Calculated properties

## orthorhombic SmBiW$_{2}$O$_{9}$ in Pnma, #62
rVV10 results
volume of the unit cell (52 atoms): 759.2 Å³

## ZnHfMoO6 in P312
r²SCAN results
cell volume V (9 atoms): 102.1 Å³

## orthorhombic Ga$_{2}$HfO$_{5}$ in Cmcm, #63
r²SCAN results
cell volume: 382.7 Å³
number of atoms in the cell: 32

## orthorhombic WGeO$_{4}$ in Pmn2$_{1}$, #31
CHGNet 0.3.0 (machine-learned potential) results
remark: doubtful: it relaxed to a cell whose proportions differ from the given one's by over 8%
volume of the unit cell: 133.5 Å³
number of formula units Z: 2

## orthorhombic AuAg$_{3}$ in Cmmm, #65
revPBE results
cell volume V (8 atoms): 149.4 Å³

## Pt7Au2 in P-31m
r²SCAN results
unit cell volume (Z = 1): 142.0 Å³

## 4H-Ag in P6$_{3}$/mmc, #194
MACE-MPA-0 (machine-learned potential) results
volume of the unit cell (4 atoms): 72.10 Å³

## rhombohedral SrPb$_{2}$As$_{2}$ in R$\bar{3}$m, #166
rev-vdW-DF2 results
volume of the conventional unit cell (hexagonal axes): 456.4 Å³
number of formula units Z: 3

## tetragonal Ba$_{2}$AlF$_{7}$ in P4$_{2}$/m, #84
GGA-PBE results
conventional cell volume: 353.6 Å³
number of atoms in the cell: 20

## tetragonal CaGeP$_{2}$ in I$\bar{4}$2d, #122
HSE results
conventional cell volume: 369.8 Å³
number of formula units Z: 4

## Sr2LuNbO6 in I4mm
r²SCAN results
unit-cell volume (Z = 2): 283.2 Å³
volume per atom: 14.16 Å³

## triclinic FeIn$_{7}$V$_{8}$O$_{28}$ in P1, #1
r²SCAN+U results
cell volume V (Z = 1): 586.1 Å³

## hexagonal HfMoN$_{2}$ in P$\bar{6}$m2, #187
PET-OMat-S (machine-learned potential) results
volume of the unit cell (4 atoms): 50.47 Å³

## Pb2FeNbO6 in Fm-3m
PET-OMat-S (machine-learned potential) results
remark: not the ground state
unit cell volume (40 atoms): 508.6 Å³

## modified-fluorite RuO$_{2}$
B3LYP results
cell volume V (Z = 4): 117.8 Å³

## antifluorite Li$_{2}$O
SCAN results
conventional cell volume: 97.87 Å³
number of formula units Z: 4

## PrPd2Hg6Bi in I4/mmm
r²SCAN+rVV10 results
unit cell volume: 473.0 Å³
number of atoms in the cell: 20

## rhombohedral Cs$_{2}$InW$_{3}$O$_{12}$ in R$\bar{3}$m, #166
r²SCAN results
cell volume (hexagonal axes): 859.7 Å³
number of formula units Z: 3
volume per atom: 15.92 Å³

## monoclinic K$_{3}$CrCl$_{5}$ in C2/c, #15
r²SCAN+U+rVV10 results
cell volume V: 940.7 Å³
number of atoms in the cell: 36

## hexagonal VBC in P$\bar{6}$m2, #187
LDA results
volume of the conventional unit cell: 21.92 Å³
number of formula units Z: 1

## InGa2AlSbP3 in Pm
GFN1-xTB (tight binding) results
conventional cell volume: 190.7 Å³
number of formula units Z: 1

## triclinic Pr$_{8}$Mn$_{7}$O$_{24}$ in P$\bar{1}$, #2
r²SCAN+U results
unit-cell volume: 465.7 Å³
number of atoms in the cell: 39

## rhombohedral LaFeO$_{3}$ in R$\bar{3}$c, #167
PET-OMat-S (machine-learned potential) results
conventional cell volume (hexagonal axes): 375.3 Å³
number of atoms in the cell: 30

## monoclinic MgZn$_{2}$Se$_{2}$Te in Cm, #8
r²SCAN+rVV10 results
unit-cell volume: 307.4 Å³
number of formula units Z: 2